DFT results

Calculations on a chemically disordered alloy of SrHf0.875Zr0.125O3 (Pnma, #62) with DFT-r2SCAN yield a ΔE_mix of 0.1 meV/atom, a regular solution parameter Ω of 0.005 eV per shared site, a mass density of 7.36 g/cc and a volume in excess of the Vegard's law prediction of 0.0 %.
With r2SCAN+U, we obtain for the lithium zinc cobalt fluoride Li2ZnCoF6 (R3, #146) an average Bader volume of Li of 2.9 Å^3, an average Bader volume of Zn of 8.6 Å^3, an average Bader volume of Co of 9.2 Å^3 and an average Bader volume of F of 13.2 Å^3.
With DFT-HSE06, we obtain for KBa2Nb3O10 (P4/mmm) a computed E_gap of 2.83 eV.
With r2SCAN+U, we obtain for Rb2Mn(SO4)F3 (P2_1/c, #14) a largest sphere-integrated spin magnetic moment of 3.27 μB, an average spin splitting in the highest 1 eV of occupied states of 0.001 eV, a mean spin splitting ⟨ΔEs⟩ of the empty bands (lowest 1 eV) of 0.002 eV and a relative energy of the lowest-lying non-altermagnetic spin structure (lowest altermagnet taken as zero) of 0.0 meV per magnetic atom.
With DFT-r2SCAN, we obtain for intermetallic Ni3Rh4Ir (C2/m, #12) a G of 126 GPa, a Young's modulus E of 325 GPa, a Poisson's ratio σ of 0.29, a mass density of 12.6 g/cc, a bulk modulus (K) of 252 GPa and a universal anisotropy of 0.49.
Calculations on the titanium zirconium vanadium carbide Ti4ZrV3C4 (R3m, #160) with SG4 yield a mean atomic volume of 12.6 Å³ per atom.
With DFT-r2SCAN, we obtain for the (0001) surface of barium strontium gallium silicide BaSrGa2Si2 (P-3m1, #164) (outermost layer a half layer of Ba, subsurface Ga) a γ_surf of 0.94 J/m^2.
Calculations on Ba3Zn2(BO3)3F (Pnma) with DFT-r2SCAN yield an average Bader volume of Ba of 24.1 Å^3, an average Bader volume of Zn of 10.3 Å^3, an average Bader volume of B of 1.6 Å^3, an average Bader volume of O of 15.5 Å^3 and an average Bader volume of F of 14.7 Å^3.